## Ni2TlSe3 in R-3m, #166
GGA-PBE results
cell volume V (hexagonal axes): 811.8 Å³
number of formula units Z: 6

## MoCu2Cl6 in R-3, #148
r²SCAN+D3(BJ) results
unit cell volume (hexagonal axes, Z = 3): 578.9 Å³
volume per atom: 21.44 Å³

## BaMg2BiSb in P3m1
r²SCAN+rVV10 results
unit cell volume (Z = 1): 164.8 Å³

## LaBr2I in R-3m, #166
rVV10 results
unit cell volume (hexagonal axes, Z = 6): 821.3 Å³
volume per atom: 34.22 Å³

## In2Zn3S6 in P3m1, #156
r²SCAN+rVV10 results
unit cell volume (Z = 1): 234.2 Å³
volume per atom: 21.29 Å³

## IrCo3Nb4 in I4/mmm, #139
r2SCAN meta-GGA results
cell volume (Z = 2): 231.2 Å³

## Hf3C in P6322
GGA-PBEsol results
unit-cell volume: 141.3 Å³
number of formula units Z: 2
volume per atom: 17.66 Å³

## RbSbP2S6 in P21, #4
r²SCAN+rVV10 results
cell volume: 506.8 Å³
number of formula units Z: 2